[r2SCAN meta-GGA] Cd3ZnTe4 (Pm): unit cell volume = 268.0 Å³, number of atoms in the cell = 8, volume per atom = 33.50 Å³
[r2SCAN meta-GGA] AgAuZn2 (Fm-3m): unit cell volume (Z = 4) = 248.0 Å³
[r²SCAN+rVV10] Th5Au2Bi (No. 140): unit cell volume (32 atoms) = 919.4 Å³
[HSE06 hybrid DFT] Pb2SSe (No. 115): unit cell volume = 304.8 Å³, number of formula units Z = 2, volume per atom = 38.10 Å³
[DFT (PBE)] A15 W3Si (No. 223): unit cell volume (Z = 2) = 120.8 Å³
[r2SCAN meta-GGA] Na3VO2S2 (No. 61): unit cell volume (64 atoms) = 1205 Å³
[r2SCAN meta-GGA] CuInPb2 (I4/mcm): unit cell volume (32 atoms) = 782.4 Å³, volume per atom = 24.45 Å³
[r²SCAN+rVV10] Y2RuO5 (P21/c): unit cell volume = 397.1 Å³, number of atoms in the cell = 32
[TPSS] Rb2AgInBr6 (Fm-3m): unit cell volume = 1368 Å³, number of atoms in the cell = 40
[r2SCAN meta-GGA] TlY2Pa3O12 (No. 164): unit cell volume (Z = 1) = 235.6 Å³
[DFT-LDA] HgCdSSe (No. 25): unit cell volume (4 atoms) = 103.3 Å³
[r2SCAN meta-GGA] TlAl3N4 (No. 31): unit cell volume (Z = 2) = 189.4 Å³
[DFT (PBEsol)] In3Ga3N4Sb2 (Cm): unit cell volume = 425.9 Å³, number of formula units Z = 2
[SevenNet-0+D3(BJ) (machine-learned potential)] BiSbSe3 (No. 11): unit cell volume = 273.1 Å³, number of atoms in the cell = 10, volume per atom = 27.31 Å³
[r²SCAN+U] Ni6V2O11 (No. 148): unit cell volume (hexagonal axes) = 672.0 Å³, number of formula units Z = 3, volume per atom = 11.79 Å³
[MACE-MPA-0 (machine-learned potential)] La2Co2Ge (No. 166): unit cell volume (hexagonal axes) = 353.6 Å³, number of atoms in the cell = 15
[optPBE-vdW] Fe5Tl (P4/mmm): unit cell volume = 83.02 Å³, number of formula units Z = 1
[rSCAN] Sr3BeN2O (P4/mmm): unit cell volume (7 atoms) = 120.2 Å³
[BLYP] Ga3Al2Sb5 (R3m): unit cell volume (hexagonal axes) = 970.3 Å³, number of atoms in the cell = 30
[DFT-LDA] Y2Se2Te (No. 71): unit cell volume (10 atoms) = 297.6 Å³, volume per atom = 29.76 Å³
[optB86b-vdW] Zr3MoRu2Si3 (No. 38): unit cell volume (Z = 2) = 289.0 Å³
[vdW-DF-cx] manganese sesquioxide (No. 61): unit cell volume = 832.0 Å³, number of formula units Z = 16
[r²SCAN+U] CrGeMoO6 (No. 102): unit cell volume (Z = 2) = 182.3 Å³
[DFT (PBEsol)] PtPdSi (No. 119): unit cell volume = 90.95 Å³, number of atoms in the cell = 6, volume per atom = 15.16 Å³